Formula  Symmetry  System  Method  Remark  Substitutional energy [eV]
LiC2HO2  P-1  As substituting for O (site 2 of 2), 1 in 16  PBEsol  doubtful: the cell isn't fully relaxed  5.70
Ba3FeN3  P63/m  C substituting for N, 1 in 12  r²SCAN  doubtful: it includes the strain energy of another functional's geometry  2.24
UFe2Si2  I4/mmm, No. 139  Mn_Fe center, 1 out of 10  PBEsol  -  0.35
A15 trimolybdenum silicide  Pm-3n, No. 223  Na_Mo center, 1 out of 24  HSE06  -  3.79
Ni  Fm-3m  Be substituting for Ni, 1 in 27  PBEsol  -  -0.72
Ba2MgP2  Ibam, No. 72  S_P center, 1 out of 12  PBEsol  doubtful: it relaxed to a cell whose proportions differ from the given one's by over 8%  -1.12
Ge2Sb4S3Te5  Cm, No. 8  In_Ge center (site 2 of 2), 1 out of 6  HSE06  doubtful: it includes the strain energy of another functional's geometry  -0.50
Mg2Hg4Se3Te3  P1  Cd substituting for Hg (site 3 of 4), 1 in 12  r²SCAN  -  -0.89
Sr2Bi3  C2/m  Ag substituting for Bi (9-fold site), 1 in 15  PBEsol  -  0.23
C40 moly disilicide  -  Sn_Si center, 1 out of 18  HSE06  doubtful: it includes the strain energy of another functional's geometry  2.19
MnBiNbO5  P1  Cd substituting for Bi, 1 in 4  r²SCAN+rVV10  -  0.40
BSF  P21/m, No. 11  Se_S center, 1 out of 16  rev-vdW-DF2  doubtful: it includes the strain energy of another functional's geometry  0.78
In3Ga3PAs5  Pm, No. 6  Zn_In center (next to 2 As and 2 P), 1 out of 6  r²SCAN+SOC  doubtful: it includes the strain energy of another functional's geometry  0.63
NaGeSbO5  C2/c, No. 15  Ga_Ge center, 1 out of 6  optB88-vdW  doubtful: it includes the strain energy of another functional's geometry  1.26
stannite Cu2ZnSiTe4  I-42m  V substituting for Si, 1 in 4  r²SCAN+rVV10  -  -0.27
Pd2In3  P-3m1, No. 164  Li_In center (6-fold site), 1 out of 18  PBEsol  doubtful  -0.16
Mn3Fe4  R3, No. 146  Ni_Fe center (site 2 of 2), 1 out of 20  PBEsol  doubtful  0.11
Hg2Zn4S3Se3  P3m1, No. 156  Bi_Hg center (site 2 of 2), 1 out of 8  r²SCAN+D3(BJ)  -  1.41
TiVMo6  P4/mmm  Nb substituting for V, 1 in 4  PBEsol  -  0.10
Pb3Cd4S5Se2  P1, No. 1  Sn_Pb center (site 3 of 3), 1 out of 6  MS1  doubtful: it includes the strain energy of another functional's geometry  0.32
Sr4PBiO  I4mm, No. 107  Sb_Bi center, 1 out of 5  r²SCAN+rVV10  doubtful: it includes the strain energy of another functional's geometry  -0.40
W4Se3Te5  P3m1  I substituting for Te (site 3 of 5), 1 in 15  rVV10  -  0.90
TaWS2Se2  -  Sb_Se center (next to 1 Ta and 2 W) in a sheet, 1 out of 12  r²SCAN+SOC  doubtful: it includes the strain energy of another functional's geometry  2.03
Ba2MgCu3Sb4  C222, No. 21  Pt_Cu center (4-fold site), 1 out of 9  PBEsol  -  -0.55
PtPd6Au  P4/mmm, No. 123  Ir_Pt center, 1 out of 4  HSE06  doubtful: it includes the strain energy of another functional's geometry  0.40
B2 CoFe  -  Li_Fe center, 1 out of 16  PBEsol  -  0.17
AgCuHgSiSe4  I-4  Zn substituting for Hg, 1 in 4  SevenNet-l3i5 (machine-learned potential)  -  -0.66
SnGe3Si6  I-4m2, No. 119  Ga_Si center (next to 2 Ge and 2 Si), 1 out of 30  LDA  doubtful: it includes the strain energy of another functional's geometry  0.17
Sr3Ag2Zn2P4  P-3m1  Se substituting for P (4-fold site), 1 in 16  PBEsol  -  -0.39
Ga5PAs3Sb  Cm  S substituting for Sb, 1 in 5  SG4  doubtful: it includes the strain energy of another functional's geometry  -0.48
tetragonal rutile vanadium(IV) oxide  -  P_V center, 1 out of 8  PBEsol  -  1.54
PbSi5Ge6  P3m1, No. 156  Bi_Ge center (site 2 of 6), 1 out of 18  HSE06  doubtful: it includes the strain energy of another functional's geometry  1.27